When CuV2O6 (P-1, no. 2) is calculated with r2SCAN+U, the volume is 12 A^3/atom.
When CaCoAuSiGe (P-4m2, no. 115) (m/n superlattice, m = 2, n = 2) is calculated with PET-OMat-S (machine-learned potential), the volume is 18 A^3/atom.
When CuCr5Se8 (F-43m, no. 216) (-2.4% (001) biaxial strain) is calculated with MACE-MPA-0 (machine-learned potential), the volume is 21 A^3/atom.
When Zr3RhO (Cmcm, no. 63) is calculated with r²SCAN, the volume is 17 A^3/atom.